DFT results

HfNb3GaC3 (P3m1, #156) by DFT-PBEsol -> average volume per atom 12.9 A^3/atom
PdSnF8 (Imm2) by DFT (r2SCAN) -> ΔE_f -1.96 eV/atom
half-Heusler ZrRuSb by DFT (LDA) -> density of states within about 0.2 eV of the Fermi energy 1.353 states/eV per atom, average electron speed at the Fermi level 2.807 10⁵ m/s
Na2S2 (Pnnm, #58) by DFT (r2SCAN) -> ΔE_f -0.97 eV/atom; vs measured: Na2S2 (P-62m): formation enthalpy = -94.9 kcal/mol (298 K)
BaAgP (P63/mmc) by r2SCAN with spin-orbit coupling -> signed inversion gap at the r2SCAN level (positive if normal, negative if inverted) 0.84 eV
BaSbO3 (R-3, #148), gap: HSE06, wavelength: 589, thickness: 500 by r2SCAN+rVV10 with independent particles and HSE06's gap, where absorption reaches 1 per μm (remark: by direct transitions alone, 1.18 eV above the indirect gap) -> absorption onset (α = 1 μm⁻¹) 2.72 eV
Mg6S3SeTe2 (Pmm2, #25), neutral S-on-Te antisite defect (site 2 of 2), 24-atom cell by DFT-PBEsol -> mean outward displacement of first-shell atoms from the defect site -0.249 Å, largest host-atom relaxation distance 0.259 Å
Ta2NbSnTe4Se4, sheet by DFT-PBE -> density of states within about 0.4 eV of the Fermi energy 0.520 states/eV per atom
K2Sn2BiAs (Pca21, #29) by HSE06 with spin-orbit coupling -> overall proportion of CBM spin polarization along one axis from HSE06 52 %, direct–fundamental bandgap difference ΔE_g in HSE06 with SOC 0.05 eV, valence-band-edge valley splitting calculated with HSE06 0.000 meV
LiCaSb (F-43m, #216) by DFT (r2SCAN) -> ΔE_f -1.00 eV/atom
LaCrOS2 (Pnma, #62) by DFT (r2SCAN) -> crystallographic density D_x 5.09 g/cm^3, energy relative to competing phases -27 meV atom⁻¹, atomization energy per atom 5.52 eV/atom
Lu2MgSe4 (R-3m), temperature: 300, bands: hse06, carriers: holes, doping: 19 by r2SCAN's bands fitted to HSE06's (with spin-orbit coupling) -> electronic band gap used (HSE06 hybrid functional, spin-orbit effects included) 2.53 eV
Ba3NiP2O9 (P63/mmc, #194) by DFT (r2SCAN) -> largest on-site spin moment 1.740 μB
W (Im-3m) by DFT-PBE -> density of states within about 0.2 eV of the Fermi energy 0.459 states/eV per atom, average electron speed at the Fermi level 8.013 10⁵ m/s
Pd2Pt (Immm, #71) by DFT-PBEsol -> crystallographic density D_x 15.38 g/cm^3, DOS at the Fermi level 2.22 per eV per atom
ordered Ga0.5Al0.5Sb (R-3m, #166) by PET-OMAD-S (machine-learned potential) -> wavenumber of the lowest-lying optical phonon at the Brillouin zone centre (negative if imaginary) 68.98 cm^-1
LiCa2LuO4 (Fmm2) by DFT (r2SCAN) -> total magnetic moment per atom 0.00 μB per atom
fluorite-type SrCl2, -3% uniaxial strain along [111] by DFT-PBEsol -> calculated band gap 5.29 eV; vs measured: unstrained SrCl2 (Fm-3m): band gap = 7.5 eV
Ag2WS4 (I-42m) by DFT (r2SCAN) -> calculated smallest direct band-gap energy E_g,dir 1.84 eV
Li3Ge2Cl7 (P1) by DFT-PBEsol -> ΔE_f -1.35 eV/atom
Mg2CeLa (Fm-3m), (110) surface, 5.4 Å film by DFT-PBEsol -> WF 3.46 eV
diaspore (AlO(OH)) (Pnma) by DFT (r2SCAN) -> ΔE_f -2.50 eV/atom; vs measured: formation enthalpy = -2000 kJ/mol for Al2O3(H2O) (diaspore, 298 K)
Zn3(AsO4)2 (P-3) by NEVPT2 -> d–d excitation energy to the ³T_2(F) state of nickel(II) 0.86 eV, Ni²⁺ ³T_1(F) absorption band energy 1.50 eV, Ni²⁺ ³A_2 → ³T_1(P) transition energy 3.16 eV
La3SmAl2 (P21/m, #11) by DFT-PBEsol -> f-electron excitation energy to the unoccupied bands in the Hubbard-I approximation 5.4 eV